First-principles data

Task: estimate the r2SCAN result for Sr2Au4In2Al (I4/mmm).
Answer: interband ε2 (0.5 eV) 39, interband ε2 (0.75 eV) 39, interband ε2 (1 eV) 34, interband ε2 (1.25 eV) 23, interband ε2 (1.5 eV) 15 and interband ε2 (2 eV) 10

Task: estimate the r2SCAN+rVV10 result for chalcopyrite zinc silicon arsenide (I-42d).
Answer: bulk modulus 80 GPa